DFT results

Cd2SeTe2Zn(100) slab in Cmc2_1, no. 36, film 6.6 angstroms in thickness / sX-LDA / calculated minimum direct band gap 2.204 eV
BaH3In3Ra2Si3 in R3, no. 146 / WC / calculated minimum direct band gap 0.591 eV
tetragonal zircon BiO4V / DSH / calculated minimum direct band gap 4.550 eV
Zn5S2Te3 in I-4m2, (100) surface, 4.1 Å film / HSE06 / calculated minimum direct band gap 2.575 eV
AsBGaN in Amm2, no. 38 / sX-LDA / calculated minimum direct band gap 2.245 eV
Al7As3P2Sb2 in R3m, no. 160 / PBEsol / calculated minimum direct band gap 0.594 eV
AlGa2N2P in Imm2, no. 44 / HSE06 / calculated minimum direct band gap 1.271 eV / median energy of optical transitions 7.011 eV
ordered Hg0.5Mg0.5S0.75Se0.25 in Pmm2, no. 25, constrained to the Cd2Mg2S3Se lattice / HISS+SOC / calculated minimum direct band gap 2.169 eV
ordered Cs0.25K0.75H in I4/mmm, no. 139, (001) plane strained biaxially by +2.4% / HSE06 / calculated minimum direct band gap 3.620 eV
BrHILi in Pm, no. 6 / r2SCAN / calculated minimum direct band gap 4.226 eV
HfSSe in P6_3mc, no. 186, +1.5% strain along [1-100], no Poisson relaxation / DD-RSH-CAM / calculated minimum direct band gap 2.277 eV
AlGa2N5Y2 in R-3m, no. 166, constrained to the Y2Sc2AlN5 lattice / HSE06 / calculated minimum direct band gap 2.559 eV